Formula	Symmetry	Theory	Result
Zr6Co2Au	Immm	DFT-r2SCAN	largest spin magnetic moment in an atom-centered sphere 0.30 μB
monoclinic CrP$_5$O$_{15}$	Pc	r2SCAN+U+rVV10	largest spin magnetic moment in an atom-centered sphere 2.41 μB; stabilization energy of the best altermagnetic state over the best competing magnetic state -2.4 meV per magnetic atom
tetragonal Nb$_2$FePd$_9$	P4/mmm	DFT-r2SCAN	largest spin magnetic moment in an atom-centered sphere 3.47 μB
tetragonal Sc$_2$MnCuC	P4/mmm	DFT-r2SCAN	largest spin magnetic moment in an atom-centered sphere 2.82 μB
trigonal BaGaIrO$_6$	P312	DFT-r2SCAN	largest spin magnetic moment in an atom-centered sphere 0.64 μB
orthorhombic Mn$_2$Pd$_7$Au$_2$	Imm2	DFT-r2SCAN	largest spin magnetic moment in an atom-centered sphere 4.10 μB; average spin splitting within 1 eV below the valence band maximum 0.025 eV; average spin splitting in the lowest 1 eV of unoccupied states 0.035 eV; largest transport spin polarization 12 %; stabilization energy of the best altermagnetic state over the best competing magnetic state 3.4 meV per magnetic atom
tetragonal Fr$_2$RaAm$_2$O$_7$	I4/mmm	DFT-r2SCAN	largest spin magnetic moment in an atom-centered sphere 3.81 μB
cubic FeCoGaSi	F-43m	DFT-r2SCAN	largest spin magnetic moment in an atom-centered sphere 1.19 μB